[HSE06 + SOC] sodium chloride (NaCl), hole carriers: Seebeck coefficient at 600 K (doping 1e+18 per cm³) = 813 μV/K, Seebeck coefficient at 600 K (doping 1e+19 per cm³) = 615 μV/K, Seebeck coefficient at 600 K (doping 1e+20 per cm³) = 418 μV/K, Seebeck coefficient at 600 K (doping 1e+21 per cm³) = 235 μV/K
[HSE06 + SOC] Sr2LiNH2 (Pnma), n-type carriers: Seebeck coefficient at 600 K (doping 1e+18 per cm³) = -725 μV/K, Seebeck coefficient at 600 K (doping 1e+19 per cm³) = -527 μV/K, Seebeck coefficient at 600 K (doping 1e+20 per cm³) = -330 μV/K, Seebeck coefficient at 600 K (doping 1e+21 per cm³) = -153 μV/K
[HSE06 + SOC] palladium selenite (PdSeO3) (C2/m), n-type carriers: Seebeck coefficient at 600 K (doping 1e+18 per cm³) = -636 μV/K, Seebeck coefficient at 600 K (doping 1e+19 per cm³) = -438 μV/K, Seebeck coefficient at 600 K (doping 1e+20 per cm³) = -243 μV/K, Seebeck coefficient at 600 K (doping 1e+21 per cm³) = -72 μV/K
[HSE06 + SOC] ZnSrCl4 (I41/a), n-type carriers: Seebeck coefficient at 600 K (doping 1e+18 per cm³) = -475 μV/K, Seebeck coefficient at 600 K (doping 1e+19 per cm³) = -281 μV/K, Seebeck coefficient at 600 K (doping 1e+20 per cm³) = -130 μV/K, Seebeck coefficient at 600 K (doping 1e+21 per cm³) = -83 μV/K
[HSE06 + SOC] Y2SiP4O15 (P21212), hole carriers: Seebeck coefficient at 600 K (doping 1e+18 per cm³) = 739 μV/K, Seebeck coefficient at 600 K (doping 1e+19 per cm³) = 540 μV/K, Seebeck coefficient at 600 K (doping 1e+20 per cm³) = 343 μV/K, Seebeck coefficient at 600 K (doping 1e+21 per cm³) = 152 μV/K
[HSE06 + SOC] TaAs (I41md), holes: Seebeck coefficient at 600 K (doping 1e+18 per cm³) = -10 μV/K, Seebeck coefficient at 600 K (doping 1e+19 per cm³) = -4 μV/K, Seebeck coefficient at 600 K (doping 1e+20 per cm³) = 41 μV/K, Seebeck coefficient at 600 K (doping 1e+21 per cm³) = 45 μV/K
[HSE06 + SOC] AgLaSrSe2S (Cmcm), n-type carriers: Seebeck coefficient at 600 K (doping 1e+18 per cm³) = -549 μV/K, Seebeck coefficient at 600 K (doping 1e+19 per cm³) = -352 μV/K, Seebeck coefficient at 600 K (doping 1e+20 per cm³) = -170 μV/K, Seebeck coefficient at 600 K (doping 1e+21 per cm³) = -54 μV/K
[r²SCAN + SOC] Cr2NaK3O8 (P-3m1), n-type carriers (remark: The electrons are so heavy that they may hop rather than move in bands, which the calculation assumes): Seebeck coefficient at 600 K (doping 1e+18 per cm³) = -826 μV/K, Seebeck coefficient at 600 K (doping 1e+19 per cm³) = -628 μV/K, Seebeck coefficient at 600 K (doping 1e+20 per cm³) = -430 μV/K, Seebeck coefficient at 600 K (doping 1e+21 per cm³) = -231 μV/K
[r²SCAN + SOC] aluminum thiophosphate (AlPS4) (P-42c), n-type carriers: Seebeck coefficient at 600 K (doping 1e+18 per cm³) = -621 μV/K, Seebeck coefficient at 600 K (doping 1e+19 per cm³) = -423 μV/K, Seebeck coefficient at 600 K (doping 1e+20 per cm³) = -232 μV/K, Seebeck coefficient at 600 K (doping 1e+21 per cm³) = -80 μV/K
[r²SCAN + SOC] GaCu2BS4 (I-4), hole carriers: Seebeck coefficient at 600 K (doping 1e+18 per cm³) = 752 μV/K, Seebeck coefficient at 600 K (doping 1e+19 per cm³) = 554 μV/K, Seebeck coefficient at 600 K (doping 1e+20 per cm³) = 358 μV/K, Seebeck coefficient at 600 K (doping 1e+21 per cm³) = 177 μV/K
[r²SCAN + SOC] NbCu2NaS4 (Ama2), hole carriers: Seebeck coefficient at 600 K (doping 1e+18 per cm³) = 758 μV/K, Seebeck coefficient at 600 K (doping 1e+19 per cm³) = 559 μV/K, Seebeck coefficient at 600 K (doping 1e+20 per cm³) = 362 μV/K, Seebeck coefficient at 600 K (doping 1e+21 per cm³) = 168 μV/K
[r²SCAN + SOC] In2CdCu2Se5 (Cm), n-type carriers (remark: The undoped crystal's own electrons and holes change the coefficient by 10 μV/K or more up to 10¹⁸ per cm³ at 300 K, up to 10¹⁹ at 600 K and up to 10¹⁹ at 900 K, and the second set's often at heavier doping and lower temperature too. Those values hang on the gap, and on giving electrons and holes the same relaxation time. r2SCAN can close a real gap. HSE06 gives these bands a gap of 0.58 eV): Seebeck coefficient at 600 K (doping 1e+18 per cm³) = -52 μV/K, Seebeck coefficient at 600 K (doping 1e+19 per cm³) = -76 μV/K